DFT results

HSE06 gives VSr3O6 (Cm, No. 8) a net magnetic moment of 0.00 μB per formula unit.

r2SCAN gives VZrO4 (Pc, No. 7) (remark: another spin order may be lower) a total spin moment of 1.00 μB/formula unit.

r2SCAN gives BiTa5Hf2Na (P4/nmm, No. 129) a magnetic moment per formula unit of 0.00 μB.

r²SCAN+rVV10 predicts that Li2PtO6H6 (R-3, No. 148) has a total magnetic moment per formula unit of 0.00 μ_B.

r2SCAN gives Ru5FeMn6 (Immm, No. 71) a net magnetic moment of 0.00 μB per formula unit.

r²SCAN+rVV10 predicts that Rb2Np2S5 (Cmce) has a magnetic moment of 6.00 μB per formula unit.

r²SCAN+rVV10 gives V2Te3 (C2/m) a total spin moment of 0.00 μB per formula unit.

r2SCAN predicts that BiNi2Y2 (Cmmm, No. 65) has a net magnetic moment of 0.00 μB/formula unit.

r²SCAN+D4 predicts that BiTeI (C2/m, No. 12) has a total spin moment of 0.00 μB per formula unit.

PBE predicts that AlCrGe (Fdd2, No. 43) has a net moment per formula unit of 0.97 μB.

GAM gives Rh2Fe8MoCr (P-4m2, No. 115) (remark: doubtful; another spin order may be lower) a total spin moment of 24.98 μB per formula unit.

PBE+U gives CoIn2MnO6 (P21/c) a magnetic moment of 6.0 μB/formula unit.

HSE06 predicts that NbCsTeO6 (P312, No. 149) has a magnetic moment per formula unit of 0.00 μB.

r²SCAN+rVV10 predicts that Ru3La7 (Pnma, No. 62) has a total magnetic moment per formula unit of 0.00 μ_B.

r²SCAN+U predicts that VFeO3 (R32, No. 155) (remark: the magnetic order is undecided) has a total spin moment of 3.0 μB/formula unit.

r2SCAN gives SrCaRu2O6 (P4/mmm) (remark: another spin order may be lower) a magnetic moment per formula unit of 4.18 μB.